Computed values

Compound	Symmetry	Functional	Result
Rb3AgMn2Br8	P-3m1	r²SCAN+U+rVV10	unit cell volume 481.2 Å³; number of formula units Z 1
NbO4Rh	I4_1md, tetragonal	DFT (PBEsol)	volume of the unit cell (Z = 4) 265.9 Å³
In2ScAlN4	P2/m	DFT (PBE)	unit cell volume 92.48 Å³; number of formula units Z 1; volume per atom 11.56 Å³
Au2CsF7	C2/c, monoclinic	DFT (r2SCAN)	volume of the unit cell 755.2 Å³; number of formula units Z 4; volume per atom 18.88 Å³
Bi2BrO4Tm	P4/mmm, tetragonal	DFT (PBEsol)	volume of the unit cell (8 atoms) 134.6 Å³; volume per atom 16.82 Å³
β-HTa2	-	DFT (r2SCAN)	volume of the unit cell (Z = 2) 77.34 Å³
CdIrLa2O6	P2_1/c, monoclinic	DFT (PBE)	volume of the conventional unit cell 279.0 Å³; number of formula units Z 2; volume per atom 13.95 Å³
MnAu6Zn	P4/mmm	DFT (r2SCAN)	unit cell volume (Z = 1) 134.7 Å³
Cu2I4Zn	P-42m, tetragonal	DFT (PBEsol)	volume of the unit cell 207.8 Å³; number of atoms in the cell 7; volume per atom 29.69 Å³
F14Hg9O2	P-3, trigonal	r²SCAN+rVV10	unit-cell volume 378.8 Å³; number of atoms in the cell 25
O3Pr2	P-3m1, trigonal	LAK	unit-cell volume 79.10 Å³; number of formula units Z 1
B2FeNi	Amm2, orthorhombic	PET-OMat-S (machine-learned potential)	unit cell volume 63.63 Å³; number of formula units Z 2